Computed values

Crystal; Case; Functional; Binding energy per unit area between the two layers [J/m^2]
BiSbTe3; ultrathin sheet, two monolayers in the same orientation, tellurium above antimony; PBE+D3; 0.304
Ga2SeS; sheet, two layers, turned 180°, S over Ga; PBEsol+D3; 0.371
indium monoselenide; ultrathin sheet, bilayer, 0° twist, Se atop Se; PET-OMAD-S+D3(BJ) (machine-learned potential); 0.318
Cd2PCl; ultrathin sheet, bilayer, 0° twist, Cd atop Cd; SevenNet-0+D3(BJ) (machine-learned potential); 0.198